| Compound | Method | Remark | Result |
|---|---|---|---|
| W(110) coating on LiF(001) | r2SCAN+rVV10 | this method failed a lab check: a work of adhesion's change between two substrates | work of separation 0.35 J/m²; work of adhesion (at most twice the metal's surface energy) 0.35 J/m²; contact angle 156 degrees |
| W(110) on NaCl(001) (rock salt structure) | r2SCAN+rVV10 | this method failed a lab check: a work of adhesion's change between two substrates | work of separation 0.420 J/m²; work of adhesion (at most twice the metal's surface energy) 0.416 J/m²; contact angle 153 degrees |
| R-3m AgInO2(01-12) on P42/mnm SnO2(110) | r2SCAN+rVV10 | - | work of separation 1.93 J/m²; shortest distance across 2.06 Å; interface dipole -1.69 eV |
| MgCN2(01-12)/Ca4Sb2O(001) | r2SCAN+rVV10 | - | work of separation 0.473 J/m²; shortest distance across 2.51 Å; interface dipole -0.826 eV |